Computed values

r2SCAN run on Sc2WRu3 (P-3m1) finished: energy above the convex hull = 6 meV/atom, cohesive energy per atom = 6.30 eV per atom, density of states at the Fermi level = 0.22 per eV per atom, bare electronic specific heat coefficient γ = 3.06 mJ/(mol K²), ρ = 10.21 g/cm^3, formation energy per atom including spin-orbit coupling = -0.477 eV per atom
r2SCAN run on rhombohedral Fe₆Pd₁₂Pt (R3̄) finished: energy above the convex hull = 54 meV/atom, cohesive energy per atom = 4.49 eV per atom, density of states at the Fermi level = 0.67 per eV per atom, bare electronic specific heat coefficient γ = 30.2 mJ/(mol K²), ρ = 11.06 g/cm^3, formation energy per atom including spin-orbit coupling = -0.122 eV per atom
r2SCAN run on Y5RuAu4 (P4/mmm) finished: energy above the convex hull = 33 meV/atom, cohesive energy per atom = 4.87 eV per atom, density of states at the Fermi level = 0.57 per eV per atom, bare electronic specific heat coefficient γ = 13.5 mJ/(mol K²), ρ = 9.92 g/cm^3, formation energy per atom including spin-orbit coupling = -0.832 eV per atom
r2SCAN run on Mg5PdZn4 (P4/mmm) finished: energy above the convex hull = 56 meV/atom, cohesive energy per atom = 2.07 eV per atom, density of states at the Fermi level = 0.28 per eV per atom, bare electronic specific heat coefficient γ = 6.6 mJ/(mol K²), ρ = 4.78 g/cm^3
r2SCAN run on tetragonal Ca₂MgCu₄Ge₃ (P4̄m2) finished: energy above the convex hull = 52 meV/atom, cohesive energy per atom = 3.66 eV per atom, density of states at the Fermi level = 0.39 per eV per atom, bare electronic specific heat coefficient γ = 9.3 mJ/(mol K²), ρ = 5.42 g/cm^3
r2SCAN run on cubic Na₈VP₄ (Fd3̄m) finished: energy above the convex hull = 0.0 meV/atom, cohesive energy per atom = 2.61 eV per atom, density of states at the Fermi level = 0.17 per eV per atom, bare electronic specific heat coefficient γ = 5.2 mJ/(mol K²), ρ = 2.02 g/cm^3
r2SCAN run on Li4Sc3TaS8 (R-3m) finished: energy above the convex hull = 84 meV/atom, cohesive energy per atom = 4.92 eV per atom, density of states at the Fermi level = 0.27 per eV per atom, bare electronic specific heat coefficient γ = 10.2 mJ/(mol K²), ρ = 3.57 g/cm^3, formation energy per atom including spin-orbit coupling = -1.795 eV per atom
r2SCAN run on hexagonal Ti₂Sn (P6₃/mmc) finished: energy above the convex hull = 14 meV/atom, cohesive energy per atom = 4.58 eV per atom, density of states at the Fermi level = 0.26 per eV per atom, bare electronic specific heat coefficient γ = 1.83 mJ/(mol K²), ρ = 6.52 g/cm^3, formation energy per atom including spin-orbit coupling = -0.370 eV per atom
r2SCAN run on AgAm5S8 (I-4) finished: energy above the convex hull = 28 meV/atom, cohesive energy per atom = 4.49 eV per atom, density of states at the Fermi level = 0.96 per eV per atom, bare electronic specific heat coefficient γ = 31.8 mJ/(mol K²), ρ = 8.70 g/cm^3, formation energy per atom including spin-orbit coupling = -1.826 eV per atom
r2SCAN run on monoclinic SrPd₃Si₂ (C2/m) finished: energy above the convex hull = 40 meV/atom, cohesive energy per atom = 4.65 eV per atom, density of states at the Fermi level = 0.42 per eV per atom, bare electronic specific heat coefficient γ = 5.94 mJ/(mol K²), ρ = 7.03 g/cm^3
r2SCAN run on tetragonal VRhAl₅ (P4/mmm) finished: energy above the convex hull = 73 meV/atom, cohesive energy per atom = 4.51 eV per atom, density of states at the Fermi level = 0.38 per eV per atom, bare electronic specific heat coefficient γ = 6.37 mJ/(mol K²), ρ = 4.37 g/cm^3
r2SCAN run on tetragonal La₂PdGa₄Al₃ (P4̄m2) finished: energy above the convex hull = 106 meV/atom, cohesive energy per atom = 4.05 eV per atom, density of states at the Fermi level = 0.34 per eV per atom, bare electronic specific heat coefficient γ = 7.9 mJ/(mol K²), ρ = 6.14 g/cm^3
r2SCAN run on monoclinic Ca₂Rh₂Zn₃ (C2/m) finished: energy above the convex hull = 16 meV/atom, cohesive energy per atom = 3.26 eV per atom, density of states at the Fermi level = 0.42 per eV per atom, bare electronic specific heat coefficient γ = 6.86 mJ/(mol K²), ρ = 5.98 g/cm^3
r2SCAN run on monoclinic ZrTi₄Rh (C2/m) finished: energy above the convex hull = 67 meV/atom, cohesive energy per atom = 5.26 eV per atom, density of states at the Fermi level = 0.86 per eV per atom, bare electronic specific heat coefficient γ = 12.18 mJ/(mol K²), ρ = 6.17 g/cm^3
r2SCAN run on monoclinic Mg₂Ag₃In (C2/c) finished: energy above the convex hull = 62 meV/atom, cohesive energy per atom = 2.52 eV per atom, density of states at the Fermi level = 0.23 per eV per atom, bare electronic specific heat coefficient γ = 3.24 mJ/(mol K²), ρ = 7.20 g/cm^3
r2SCAN run on monoclinic IrPt₆Zn (C2/m) finished: energy above the convex hull = 87 meV/atom, cohesive energy per atom = 5.45 eV per atom, density of states at the Fermi level = 1.19 per eV per atom, bare electronic specific heat coefficient γ = 22.48 mJ/(mol K²), ρ = 19.85 g/cm^3, formation energy per atom including spin-orbit coupling = -0.112 eV per atom